| crystal | space group | functional | result |
|---|---|---|---|
| AuPt | P-6m2 | r2SCAN | cell volume V (Z = 1) 40.33 Å³; volume per atom 20.17 Å³ |
| cubic strontium fluoride | - | PET-OMat-S (machine-learned potential) | cell volume V (12 atoms) 201.8 Å³ |
| IrNi3CuAl5 | P4mm | PBEsol | volume of the conventional unit cell 123.0 Å³; number of formula units Z 1; volume per atom 12.30 Å³ |
| Tl2CdCl4 | I4/mmm | PBEsol | cell volume 410.5 Å³; number of atoms in the cell 14 |